Computed values

At the r2SCAN+rVV10 with HSE06 band edges level, an arsenic-for-germanium substitution in GeSb4S7 (P2_1/m) (growth conditions giving the lowest defect formation energy) shows a formation energy ΔE_f with the Fermi level at the center of the bandgap of 0.41 eV. At the r2SCAN with HSE06 band edges level, a fluorine-for-sulfur substitution in ordered MgSe0.5S0.5 (P3m1) (growth conditions giving the lowest defect formation energy) shows a formation energy ΔE_f with the Fermi level at the center of the bandgap of 0.78 eV.